formula & symmetry & functional & unit-cell volume [Å³] & number of atoms in the cell \\
\hline
Ni3PdSn3 & Cm & MACE-MPA-0 (machine-learned potential) & 238.6 & 14 \\